Nb3P6TeO24 (R3, No. 146); r2SCAN; Nv at room temperature: 6.2e+20 per cm³; energy offset ΔE to the next same-spin valence band: 2.58 eV; energy distance to the opposite-spin VBM: 2.66 eV
tetragonal FePd(001) deposited on tetragonal InGaAs2(001) [zincblende (100)]; r2SCAN+rVV10; minimum interfacial distance: 2.39 Å; interface dipole Δ: 0.912 eV
rhombohedral K2Sn2O3 (R-3m); r2SCAN; shortest Sn–O distance: 2.04 Å; shortest K–O distance: 2.94 Å
LaNiPdAl (P-3m1, No. 164); r2SCAN; spectral width of the indefinite-permittivity range: 0.00 eV; mean ε2 over 800–2500 nm (interband only, no Drude term): 33
Ir2NbGa (I4/mmm, No. 139); r2SCAN; modulus of rigidity: 89.1 GPa; Young's modulus E: 240 GPa; Poisson's ratio: 0.35; mass density: 15.1 g/cc; modulus of hydrostatic compression: 266 GPa; elastic anisotropy index Aᵁ: 1.4
SrCaTeSe (R3m, No. 160), N replacing Te, at the chemical potential limit most favorable to the defect; r2SCAN+rVV10 with HSE06 band edges (remark: further charges may be stable); ΔEf(q = 0) with the Fermi energy at the VBM: 2.37 eV; ΔEf(q = -1) with the Fermi energy at the VBM: 3.03 eV
ZnInGaSe3S (P1, No. 1); r2SCAN+rVV10 and r2SCAN (remark: signs depend on the cell's orientation); piezoelectric polarisation per unit strain, e31: 0.04 C/m2; piezoelectric polarisation per unit strain, e32: -0.07 C/m2; piezoelectric polarisation per unit strain, e33: -0.01 C/m2; piezoelectric polarisation per unit strain, e34: 0.02 C/m2; piezoelectric polarisation per unit strain, e35: 0.01 C/m2; piezoelectric polarisation per unit strain, e36: 0.23 C/m2
ScNiRhZn (F-43m, No. 216); r2SCAN (remark: metallic, and in good metals electrons carry most of the heat); carrier thermal conductivity LσT at room temperature calculated with PBEsol: 34 W/(m·K); Pugh's ductility index (B/G): 5.08; longitudinal wave velocity: 4.91 km s⁻¹; speed of sound (transverse waves): 1.94 km s⁻¹; average acoustic velocity: 2.20 km s⁻¹; Debye temperature θD: 271 K; κL,min: 0.84 W/(m·K)
Y2PtZnO6 (R-3, No. 148); HSE06+BSE; real part of the complex refractive index at 589 nm with excitonic effects: 2.331
CuAgGa4 (P4/mmm, No. 123); r2SCAN; plasma energy ħω_p: 7.21 eV; square root of the mean-square Fermi velocity: 11.3 ×10⁵ m/s; product of resistivity and mean free path: 11.1 ×10⁻¹⁶ Ω m²; plasma frequency along the direction where it is lowest: 6.26 eV; Drude plasma energy (maximum over directions): 7.65 eV; resistivity × MFP along the best axis: 9.96 ×10⁻¹⁶ Ω m²
EuBe2(BO3)2 (Fddd, No. 70); r2SCAN; energy offset ΔE to the next same-spin valence band: 0.00 eV
Pb6(Te2O6)(TeO3)2Br4 (C2/m, No. 12); r2SCAN; 5p-projected electron count per Te site in the occupied bands: 2.0; DOS-weighted average of E − E_VBM over occupied Te 5p states: -4.24 eV; 4p-projected electron count per Br site in the occupied bands: 5.5; DOS-weighted average of E − E_VBM over occupied Br 4p states: -1.21 eV; 2p-projected electron count per O site in the occupied bands: 4.9; DOS-weighted average of E − E_VBM over occupied O 2p states: -2.77 eV